Compound	Theory	Remark	Result	experiment
4H-SiC(000-1)–TaAl3 interface	r2SCAN with HSE06 band edges	this method failed its lab check	electron barrier 2.14 eV; hole barrier 0.99 eV	-
AlGaN2(0001)–Pt2Te3 interface	r2SCAN with HSE06 band edges	this method failed its lab check	electron barrier 1.08 eV; hole barrier 3.10 eV	-
P4/mmm NbRu(101)/P-4m2 AlInP2(100) [zincblende (110)]	r2SCAN+rVV10 with HSE06 band edges	this method failed a lab check: a barrier's change between two metals on one substrate	electron barrier 1.06 eV; hole barrier 1.13 eV	-
Fe(110) on top of Na2O(111) (antifluorite type)	r2SCAN+rVV10 with HSE06 band edges	-	electron barrier 2.46 eV	-
GaAs(001)–Au interface	r2SCAN with HSE06 band edges	this method failed a lab check: a barrier's change between two contacts on one III–V crystal; this method failed a lab check: a barrier's change between two nitrides or other such compounds on Si or Ge	electron barrier 0.76 eV; hole barrier 0.47 eV	Au on GaAs: Schottky barrier for electrons = 0.92 eV (single crystal, (110) face, 298 K, n-type, UHV-cleaved, as deposited, I-V), Schottky barrier for holes = 0.42 eV (300 K, vacuum cleaved, photoresponse)
P-3m1 SiTe2(0001)/P-4m2 AlGaAs2(112) [zincblende (110)]	r2SCAN+rVV10 with HSE06 band edges	this method failed a lab check: a barrier's change between two metals on one substrate	electron barrier 1.04 eV; hole barrier 0.707 eV	-
F-terminated diamond(001)–Sc interface	r2SCAN with HSE06 band edges	this method failed its lab check	electron barrier 0.51 eV; hole barrier 4.78 eV	-
6H-SiC(0001)–TaNi2Ga interface	r2SCAN with HSE06 band edges	this method failed its lab check	electron barrier 0.62 eV; hole barrier 2.29 eV	-
I-4 Ni3P(110)/P6_3/m Ba4Ta2O9(0001)	r2SCAN+rVV10 with HSE06 band edges	this method failed a lab check: a barrier's change between two metals on one substrate	electron barrier 4.76 eV; hole barrier 0.84 eV	-
Fm-3m Ag(111)/Pmc2_1 ScAlN2(100) [wurtzite (11-20)]	r2SCAN+rVV10 with HSE06 band edges	this method failed a lab check: a barrier's change between two metals on one substrate	electron barrier 2.80 eV; hole barrier 1.41 eV	-
VCoSi on Ge(001)	r2SCAN with HSE06 band edges	this method failed its lab check	electron barrier 0.53 eV; hole barrier 0.12 eV	-
P63/mmc AuSn(10-10) on I-4 InPS4(100)	r2SCAN+rVV10 with HSE06 band edges	this method failed a lab check: a barrier's change between two metals on one substrate	electron barrier 1.70 eV; hole barrier 1.76 eV	-
P4_2/mnm IrO2(110)/Pmn2_1 Cu2ZnSiS4(110)	r2SCAN+rVV10 with HSE06 band edges	this method failed a lab check: a barrier's change between two metals on one substrate	electron barrier 1.98 eV; hole barrier 0.718 eV	-
Ge(001)–LaGe interface	r2SCAN with HSE06 band edges	-	electron barrier 0.412 eV; hole barrier 0.240 eV	-
BeTe(001)–Ti3SiC2 interface	r2SCAN with HSE06 band edges	this method failed a lab check: a barrier's change between two contacts on one III–V crystal; this method failed a lab check: a barrier's change between two nitrides or other such compounds on Si or Ge	electron barrier 0.980 eV; hole barrier 1.43 eV	-
Cu3Au(111) on top of CaMoO4(001) (scheelite type)	r2SCAN+rVV10 with HSE06 band edges	-	electron barrier 0.832 eV	-